DFT results

| compound | symmetry | theory | remark | result |
|---|---|---|---|---|
| Mo2ZnO4 | C2/m | r2SCAN+U | - | unit-cell volume 362.0 Å³; number of atoms in the cell 28 |
| CdHg7Mg8Si16As32 | I-4 | r2SCANh | - | unit-cell volume 3009 Å³; number of atoms in the cell 128 |
| Ni2SrSiGe | I4mm | PBEsol | - | unit-cell volume (10 atoms) 167.2 Å³; volume per atom 16.72 Å³ |
| PdPtNi2V2 | Pmm2 | r2SCAN | - | unit-cell volume (Z = 1) 76.51 Å³; volume per atom 12.75 Å³ |
| ordered GaSb0.4As0.6 | Cm | r2SCAN | - | unit-cell volume 501.3 Å³; number of atoms in the cell 20 |
| H-LaBO3 | - | PBEsol | - | unit-cell volume 125.7 Å³; number of formula units Z 2 |
| PbIn2Br2I2 | C2/m | PBEsol | - | unit-cell volume 514.0 Å³; number of atoms in the cell 14 |
| In2TlP3 | P3m1 | SevenNet-l3i5 (machine-learned potential) | - | unit-cell volume (Z = 1) 161.4 Å³ |
| MnCa2As2 | Ibam | r2SCAN | - | unit-cell volume (20 atoms) 480.6 Å³; volume per atom 24.03 Å³ |
| CdGa2SnO6 | P-3m1 | CHGNet 0.3.0+D3(BJ) (machine-learned potential) | - | unit-cell volume (10 atoms) 124.2 Å³ |
| ZrPbO3 | P21/c | HSE06 | - | unit-cell volume 300.5 Å³; number of formula units Z 4; volume per atom 15.02 Å³ |
| PbB2Se4 | I422 | WC | - | unit-cell volume 305.8 Å³; number of atoms in the cell 14; volume per atom 21.84 Å³ |
| Rh3LaB2 | P6/mmm | MACE-MPA-0 (machine-learned potential) | - | unit-cell volume (Z = 1) 83.60 Å³ |
| ordered Ga0.5Al0.5P | Cm | PBE | - | unit-cell volume 667.6 Å³; number of atoms in the cell 32 |
| Au2KP | I-42d | HSE06 | doubtful | unit-cell volume (Z = 4) 507.9 Å³ |
| HfMoN2 | Pmma | PET-OMAD-S (machine-learned potential) | - | unit-cell volume 84.46 Å³; number of atoms in the cell 8 |
| V2Hf | P63/mmc | r2SCAN | - | unit-cell volume (12 atoms) 200.0 Å³ |
| PbW3 | Pm-3n | HSE06 | - | unit-cell volume 136.7 Å³; number of formula units Z 2 |
| PtRhBa | Imma | r2SCAN | - | unit-cell volume (Z = 4) 247.4 Å³; volume per atom 20.62 Å³ |
| Co2Y3Ge3 | Cmcm | PBEsol | - | unit-cell volume (32 atoms) 587.5 Å³ |
| BaSrZrHfO6 | Pmmm | MACE-MPA-0 (machine-learned potential) | - | unit-cell volume 148.1 Å³; number of formula units Z 1 |
| Ni3Sb | Pmmn | r2SCAN | - | unit-cell volume 100.2 Å³; number of formula units Z 2 |
| ZrCu4O4 | P-1 | r2SCAN | - | unit-cell volume 938.2 Å³; number of formula units Z 8; volume per atom 13.03 Å³ |
| CuAgSr2S4 | C2/m | PBEsol | - | unit-cell volume 370.3 Å³; number of atoms in the cell 16 |
| TlVO2F2 | P21/m | r2SCAN+rVV10 | - | unit-cell volume 183.1 Å³; number of formula units Z 2; volume per atom 15.26 Å³ |
| Li3AgCl4 | Pm-3m | PW91 | - | unit-cell volume (Z = 1) 153.2 Å³ |
| Bi4Sc5Se | I4/mmm | PBEsol | - | unit-cell volume 499.0 Å³; number of formula units Z 2 |
| ZnRu2V | Immm | HSE03 | - | unit-cell volume 105.2 Å³; number of formula units Z 2; volume per atom 13.15 Å³ |
| Al2SbAs | P63mc | r2SCAN+rVV10 | - | unit-cell volume 206.9 Å³; number of formula units Z 2 |
| Fe2GaO4 | Fd-3m | PBE+U | - | unit-cell volume 607.2 Å³; number of atoms in the cell 56 |
| Pt2PdFe | P4/mmm | HSE06 | - | unit-cell volume (Z = 1) 58.46 Å³; volume per atom 14.62 Å³ |
| ThNBr | P4/nmm | vdW-DF-cx | - | unit-cell volume 124.0 Å³; number of atoms in the cell 6 |